Computed values

## WGa₄ (Im3̄m)
r²SCAN results
magnetic moment: 0.00 μB/formula unit

## FePtNi (I4mm)
DFT-LDA results
remark: another spin order may be lower
magnetic moment: 3.52 μB/formula unit

## GaGeTe (R-3m)
r2SCAN+rVV10 results
magnetic moment: 0.00 μB/formula unit

## KLiMg11O10F4 (P-3m1)
r²SCAN results
magnetic moment: 0.00 μB/formula unit

## K₅I₄Br (C2/m)
r2SCAN+rVV10 results
magnetic moment: 0.00 μB/formula unit

## Ba8Sn2Bi (C2/m)
r²SCAN results
magnetic moment: 0.00 μB/formula unit

## Mg₂PdAg (Fm3̄m)
GGA-PBE results
magnetic moment: 0.00 μB/formula unit

## In₅Se₅Br (Pmn2₁)
r²SCAN results
magnetic moment: 0.00 μB/formula unit

## Fe₁₉Si₁₂O₄₈ (P1̄)
r2SCAN+U results
magnetic moment: 2.00 μB/formula unit

## NaW₃O₉ (Cmmm)
r2SCAN+rVV10 results
remark: the magnetic order is undecided
magnetic moment: 0.00 μB/formula unit

## Ni2Si3 (P-3m1)
r²SCAN results
magnetic moment: 0.00 μB/formula unit

## VCrO2Cl2 (Pmm2)
r2SCAN+rVV10 results
magnetic moment: 5.00 μB/formula unit

## LaMn₂Ni₃ (P6/mmm)
r²SCAN results
magnetic moment: 8.48 μB/formula unit

## UPS (P4/nmm)
PBEsol+U results
magnetic moment: 2.16 μB/formula unit

## SrV₂As₂O₈ (P4bm)
r2SCAN+U results
magnetic moment: 0.00 μB/formula unit

## TiTaO₄ (I4₁md)
r²SCAN results
magnetic moment: 0.00 μB/formula unit

## SbAsO₄ (P2₁/m)
HSE results
magnetic moment: 0.00 μB/formula unit

## CoMn₂O₆ (P4₂/mnm)
r2SCAN+U results
magnetic moment: 0.00 μB/formula unit

## VFe6Pd12 (R-3)
r²SCAN results
magnetic moment: 20.48 μB/formula unit

## CsCu3Te2 (C2/m)
r2SCAN+rVV10 results
magnetic moment: 0.00 μB/formula unit

## Ba4YZnRuMoO12 (Pmmn)
r2SCAN+U+rVV10 results
magnetic moment: 0.00 μB/formula unit

## Ca₂ThBr₆ (P2₁/m)
r2SCAN+rVV10 results
magnetic moment: 0.00 μB/formula unit

## NpSeO₅ (P2₁/m)
PBEsol+SOC results
remark: other calculations of this phase find no net moment
magnetic moment: 0.74 μB/formula unit

## cubic chromium mononitride
DFT-LDA results
remark: not the ground state
magnetic moment: 2.17 μB/formula unit